First-principles data

r2SCAN gives CaZnGa (P6₃/mmc, No. 194) a unscreened plasma energy of free electrons of 5.64 eV, a least unscreened plasma energy over polarisations of 4.52 eV, a lowest plasmon of 12.36 eV, a plasmonic quality −ε1/ε2 at 633 nm of 0.43, a sunlight absorbed by an opaque piece of 36 % and a daylight through a 10 nm film of 31 %.

r2SCAN gives LaYRu₂Si₂ (P4mm, No. 99) a field gradient Vzz (Ru) of 5.13 ×10²¹ V/m², a field gradient's asymmetry (Ru) of 0.47, a quadrupole coupling size (Ru) of 57.1 MHz and a highest NQR line (Ru) of 16.5 MHz.

r2SCAN gives NbV₃W₄ (P4/mmm, No. 123) a states at Fermi level with spin-orbit coupling of 0.77 per eV per atom and a cohesive energy with spin-orbit coupling of 6.36 eV/atom.

PBEsol gives monoclinic Cu2SiS3 (Cc) (+2.4% uniaxial strain along [001]) an energy relative to the unstrained cell of 3.186 meV/atom and a uniaxial stress, positive in tension of 2.523 GPa.

r2SCAN predicts that TaVRu₂ (P4/mmm, No. 123) has a permittivity at 633 nm (ε1) of 7.7 and a permittivity at 633 nm (ε2) of 33.

r2SCAN gives NdZnSbO (P4/nmm, No. 129) (at a temperature of 600 K) a lattice thermal conductivity within one 100 nm grain (a) of 1.8 W/(m K), a lattice thermal conductivity within one 100 nm grain (b) of 1.8 W/(m K) and a lattice thermal conductivity within one 100 nm grain (c) of 0.71 W/(m K).

r2SCAN gives Sc₆PdSi₂ (P6̄2m, No. 189) a net moment of 0.35 μB/atom.

r2SCAN gives 6H-Ba₄Ta₂O₉ (P6₃/m, No. 176) a highest polar longitudinal frequency of 786 cm-1.

HSE06 gives AgBS2 (P21) a theoretical band gap of 2.60 eV.

PET-OMat-S (machine-learned potential) predicts that TaW₂S₄ (C2/m, No. 12) has a shear modulus (Hill average) of 72.56 GPa, a Young's modulus (Hill average) of 183.5 GPa, a Poisson's ratio (Hill average) of 0.265, a longitudinal speed of sound in a polycrystal of 4.845 km/s, a transverse speed of sound in a polycrystal of 2.741 km/s and an elastic Debye temperature of 355.6 K.

r2SCAN predicts that SnGe₄Si (Imm2, No. 44) (external pressure of 4.5 GPa) has a lowest optical phonon at the zone centre (negative if imaginary) of 60.13 cm⁻¹.

HSE06 predicts that Ba₂YTiO₆ (Fm3̄m, No. 225) has a sizes of the largest moments within atomic spheres (O) of 0.18 μB.

r2SCAN gives ZrNb₄Mo (C2/m, No. 12) a quadrupole coupling size (Mo) of 2.54 MHz and a highest NQR line (Mo) of 0.739 MHz.

r2SCAN+rVV10 gives Tl₂TaCl₄F₂ (C2/m, No. 12) a hole mass (along b) of 2.7 m_e and a hole mass (along a) of 3.6 m_e.

r2SCAN predicts that YFe2Ga2B (P4/mmm) has an electrons per atom (filled shells, Ga 4p) of 2.3, a band centre from the Fermi level (filled shells, Ga 4p) of -3.21 eV, an electrons per atom (filled shells, B 2p) of 2.6 and a band centre from the Fermi level (filled shells, B 2p) of -3.47 eV.

LDA gives C substituting for Ge in pyrite-type GeN2 (Pa-3) (1 in 16) a substitution energy of 5.61 eV.

r2SCAN predicts that RhPdPt14 (Amm2) has a magnetisation of 0.31 T and a spin polarisation at Fermi level of -10 %.

r2SCAN+rVV10 with HSE06 band edges gives the Ta₄N₅(001) [I4/m]/GdTaO₄(111̄) [P2/c] interface (remark: this method failed a lab check: a barrier's change between two metals on one substrate; 4f levels left out) an electron barrier of 0.97 eV and a hole barrier of 4.64 eV.

r2SCAN+rVV10 gives C₁₀H₁₄O₃Se (P1̄, No. 2) an energy above hull of 180 meV/atom, a cohesive energy of 4.58 eV/atom and a density of 1.76 g/cm³.

r2SCAN+rVV10 gives ZnInAsTe (R3m, No. 160) (temperature: 300) a lattice thermal conductivity in its best direction at 300 K by the Boltzmann equation in r2SCAN of 13.14 W/(m K), a mean lattice thermal conductivity with one isotope of each element at 300 K by the Boltzmann equation in r2SCAN of 12.47 W/(m K), a share of the heat-carrying phonons' scattering that is by four-phonon collisions at 300 K by the Boltzmann equation in r2SCAN of 15.0 %, a free path beyond which half of the heat is carried at 300 K by the Boltzmann equation in r2SCAN of 201.3 nm, a lattice thermal conductivity along a at 300 K by the Boltzmann equation in r2SCAN of 13.14 W/(m K) and a lattice thermal conductivity along b at 300 K by the Boltzmann equation in r2SCAN of 13.14 W/(m K).

PET-OMat-S (machine-learned potential) predicts that ScZn₂In (P4/mmm, No. 123) has an elastic constant C44 of 47.89 GPa, a Poisson's ratio (Hill average) of 0.314, a longitudinal speed of sound in a polycrystal of 4.115 km/s, a transverse speed of sound in a polycrystal of 2.143 km/s and an elastic Debye temperature of 268.4 K.

r2SCAN gives Pd21Sn2P6 (Fm-3m) a volume of 15.1 Å³/atom.

r2SCAN predicts that ordered Zr₀.₅Ti₀.₅Cr₂ (P3̄m1, No. 164) has a states at the Fermi level per eV per atom of its element (Zr 4d) of 0.32, a states at the Fermi level per eV per atom of its element (Ti 3d) of 0.44 and a states at the Fermi level per eV per atom of its element (Cr 3d) of 0.63.

r2SCAN+U+rVV10 predicts that K₃Na₃CoBr₈ (R3̄m, No. 166) has a mean Bader charge (K) of 0.83 e, a mean Bader charge (Na) of 0.88 e, a mean Bader charge (Co) of 1.17 e and a mean Bader charge (Br) of -0.79 e.

r2SCAN gives Ru2ZrAl (P4/mmm) a field gradient Vzz (Ru) of -6.78 ×10²¹ V/m², a field gradient's asymmetry (Ru) of 0.22, a quadrupole coupling size (Ru) of 75.4 MHz, a highest NQR line (Ru) of 22.4 MHz, a field gradient Vzz (Zr) of 2.47 ×10²¹ V/m² and a field gradient's asymmetry (Zr) of 0.00.

LDA gives Y₃Ir₂RhZn₃ (P6̄2m, No. 189) a density of states within about 0.4 eV of the Fermi level of 0.492 states/eV per atom.

r2SCAN with HSE06 band edges predicts that a Ni₂In₃/GaN(0001) Schottky contact (remark: this method failed its lab check) has an electron barrier of 0.81 eV and a hole barrier of 2.34 eV.

r2SCAN+rVV10 shifted to the HSE06 gap gives Tl₂Ca₂USe₆ (C2/m, No. 12) a refractive index at long wavelengths of 2.58, an electronic permittivity of 6.66, a refractive index at 589 nm of 2.92, a birefringence at long wavelengths of 0.148, a birefringence at 589 nm of 0.234 and an onset of direct absorption at 1 per μm of 2.36 eV.

r2SCAN+rVV10 gives Rb₃AlP₂ (Ibam, No. 72) an energy of formation of -0.59 eV/atom.

r2SCAN+U predicts that NaV₄O₈ (P4₁, No. 76) has an energy of formation of -2.44 eV/atom.

r2SCAN predicts that ZrAuSb₂ (Amm2, No. 38) has a unscreened plasma energy of free electrons of 5.68 eV, a least unscreened plasma energy over polarisations of 5.25 eV, a lowest plasmon of 16.15 eV, a plasmonic quality −ε1/ε2 at 633 nm of 0.06, a sunlight absorbed by an opaque piece of 40 % and a daylight through a 10 nm film of 25 %.

r2SCANh predicts that Cu₂O(SO₄) (C2/m, No. 12) has a theoretical band gap of 2.65 eV.